compound  space group  functional  result
beta-AsLiSe2  -  DFT (r2SCAN)  volume of the conventional unit cell 364.2 Å³; number of formula units Z 4
X2 phase O5SiY2  -  DFT (r2SCAN)  volume of the conventional unit cell (Z = 8) 857.6 Å³
triclinic As2S3  P-1  PBE+D3(BJ)  unit cell volume 472.9 Å³; number of atoms in the cell 20; volume per atom 23.64 Å³
trigonal HfSSe  P3m1  vdW-DF2  volume of the unit cell (Z = 1) 78.20 Å³
orthorhombic BiCl2S2Sb  Pmc2_1  r2SCAN+D4  volume of the unit cell (Z = 2) 309.2 Å³
tetragonal Cr8Nb3Ta  P-4m2  PET-OMat-S (machine-learned potential)  cell volume 167.5 Å³; number of formula units Z 1
monoclinic Br2Cl7Fe2Tl3  C2/m  r2SCAN+U+rVV10  conventional cell volume 720.7 Å³; number of formula units Z 2
tetragonal CdO2Sn  P4/nmm  rev-vdW-DF2  cell volume V 161.1 Å³; number of formula units Z 2; volume per atom 20.14 Å³
tetragonal BiNdOS2  P4/nmm  vdW-DF3-opt2  cell volume V 222.3 Å³; number of atoms in the cell 10; volume per atom 22.23 Å³
ZrNb2TaSi8  C222  DFT-PBE  unit cell volume (Z = 2) 364.0 Å³; volume per atom 15.17 Å³
K4Ba3Bi7O21  R-3m  r2SCAN+rVV10  conventional cell volume (hexagonal axes, Z = 3) 1604 Å³
rhombohedral AgCa2Zn3  R-3m  r2SCAN+SOC  unit cell volume (hexagonal axes) 362.0 Å³; number of formula units Z 3; volume per atom 20.11 Å³
cubic Al8AuPt3  Pm-3m  rev-vdW-DF2  unit cell volume 212.4 Å³; number of atoms in the cell 12
monoclinic Ba15CaO64Ti24  Cm  DFT (r2SCAN)  unit cell volume 2976 Å³; number of formula units Z 2
monoclinic H4Li4O3S  Pm  AM05  unit cell volume (12 atoms) 116.8 Å³
tetragonal InLa5  P4/mmm  vdW-DF2  unit cell volume 231.9 Å³; number of atoms in the cell 6; volume per atom 38.65 Å³
rhombohedral AsS3Sc  R3c  PET-OMat-S (machine-learned potential)  unit cell volume (hexagonal axes, Z = 6) 718.6 Å³; volume per atom 23.95 Å³
tetragonal O6Sr2TiZr  I4/m  AM05  unit cell volume 256.3 Å³; number of formula units Z 2
tetragonal AgAsHfSi  P4/nmm  MACE-MPA-0 (machine-learned potential)  cell volume V 140.8 Å³; number of atoms in the cell 8; volume per atom 17.61 Å³
AlTaO4  I41md  CHGNet 0.3.0 (machine-learned potential)  unit-cell volume (Z = 4) 254.4 Å³
RuO4  C2/c  rev-vdW-DF2  conventional cell volume (20 atoms) 305.9 Å³
monoclinic ordered Hg0.6Zn0.4Se0.2Te0.8  Cm  PET-OMat-S (machine-learned potential)  cell volume 649.8 Å³; number of atoms in the cell 20
monoclinic ordered InAs0.75P0.25  Cm  PET-OMat-S (machine-learned potential)  unit cell volume 461.6 Å³; number of atoms in the cell 16
monoclinic Mg4NbO2S3  Cm  hybrid DFT (HSE06)  unit-cell volume 288.9 Å³; number of formula units Z 2